{"formula": "rhombohedral ZnPdO₃", "sg": "R3̄", "xc": "HSE06", "calculated smallest direct gap [eV]": 2.92}
{"formula": "tetragonal Ba₂LaCo₂TaO₈", "sg": "P4/mmm", "xc": "r2SCAN", "calculated smallest direct gap [eV]": 0.48}
{"formula": "C15H15N5O3Zn", "sg": "P-1", "xc": "HSE06", "calculated smallest direct gap [eV]": 3.46, "calculated band gap including spin-orbit coupling [eV]": 3.42}
{"formula": "triclinic Cs₂KNp₂O₇", "sg": "P1̄", "xc": "r2SCAN+U", "calculated smallest direct gap [eV]": 1.83, "calculated band gap including spin-orbit coupling [eV]": 1.45}
{"formula": "triclinic CaNi₂(P₂O₇)₂", "sg": "P1", "xc": "HSE06", "calculated smallest direct gap [eV]": 1.13}
{"formula": "monoclinic Li₂HfS₃", "sg": "C2/c", "xc": "r2SCAN", "calculated smallest direct gap [eV]": 1.81, "calculated band gap including spin-orbit coupling [eV]": 1.71}
{"formula": "monoclinic Al₂Nb₂O₇", "sg": "C2/m", "xc": "HSE06", "calculated smallest direct gap [eV]": 0.72, "calculated band gap including spin-orbit coupling [eV]": 0.61, "density [g/cm3]": 4.72, "energy relative to competing phases [meV atom⁻¹]": 101}
{"formula": "monoclinic Na₂Ba₂B₁₀O₁₇(OH)₂", "sg": "C2", "xc": "r2SCAN", "calculated smallest direct gap [eV]": 5.47}
{"formula": "orthorhombic CaSn₂O₄", "sg": "Imma", "xc": "GW (G₀W₀@r2SCAN)", "calculated smallest direct gap [eV]": 3.18, "QP weight at the VBM": 0.78, "Z(CBM)": 0.81, "calculated band gap including spin-orbit coupling [eV]": 2.99, "calculated lowest direct energy gap with spin–orbit effects [eV]": 3.17}
{"formula": "monoclinic V₃BrCl₇", "sg": "Cm", "xc": "HSE06", "calculated smallest direct gap [eV]": 1.09}
{"formula": "monoclinic BaBiO₂(NO₃)", "sg": "Cm", "xc": "HSE06", "calculated smallest direct gap [eV]": 3.42}
{"formula": "euclase (BeAlSiO₄(OH))", "xc": "HSE06", "calculated smallest direct gap [eV]": 7.67, "calculated band gap including spin-orbit coupling [eV]": 7.52}